First-principles data

[r2SCAN] ScP2 (P6/mmm, hexagonal): density of states within about 0.2 eV of the Fermi level = 0.428 states/eV per atom, mean Fermi velocity = 8.807 10⁵ m/s
[the Bethe-Salpeter equation (on r2SCAN's bands)] Cs2Mg(SeO3)2 (R-3m, rhombohedral): total oscillator strength of the first bright exciton = 1.04 per nm³, height of the lowest singlet exciton above the lowest triplet = 919.4 meV, best-polarised oscillator strength of the first bright exciton = 1.6 per nm³, binding energy of the lowest singlet exciton by the Bethe-Salpeter equation = 1.619 eV, height of the first bright exciton above the lowest singlet = 4 meV, separation of the lowest singlet from the first that isn't dark = 4 meV
[r2SCAN] Bi2OSe2 (Pnma): volume = 24.6 Å³/atom
[PBE] TlBS3 (P21/c): density = 4.42 g/cm³, energy above competing phases = 8 meV/atom, cohesive energy = 3.87 eV/atom
[r2SCAN] Ru2Si (Pnma): density = 9.81 g/cm³, energy above competing phases = 39 meV/atom, cohesive energy = 6.15 eV/atom, states at Fermi level = 0.73 per eV per atom; vs experiment: density = 9.75 g/cm³ (orthorhombic)
[r2SCAN] antifluorite sodium sulfide: theoretical band gap = 3.09 eV
[r2SCANh] Cs2NiAs2 (Cmcm, orthorhombic): volume = 32.3 Å³/atom
[r2SCAN+rVV10] KYSiS4 (P2_1, monoclinic): density = 2.79 g/cm³, energy above competing phases = -40 meV/atom, cohesive energy = 4.86 eV/atom
[r2SCAN] defect chalcopyrite HgAl2S4: mean electron mass = 0.28 m_e
[r2SCAN] YbCdPb (P6_3mc, hexagonal): phonon-limited resistivity at 300 K along the best direction = 28.67 μΩ cm, ratio of the highest to the lowest resistivity by direction = 2.46, phonon-limited resistivity at 77 K by Ziman's formula in r2SCAN = 8.17 μΩ cm, rise of the phonon-limited resistivity with temperature at 300 K in r2SCAN = 0.339 % per K, Drude lifetime of the electrons at 300 K in r2SCAN = 27.2 fs, plasma energy in r2SCAN = 2.24 eV
[HSE06] Ba3Ho4O9 (P-6, hexagonal) (remark: 4f levels left out): theoretical band gap = 4.63 eV
[r2SCAN+U] CaMn4O8 (P-1, triclinic): density = 3.82 g/cm³, energy above competing phases = 58 meV/atom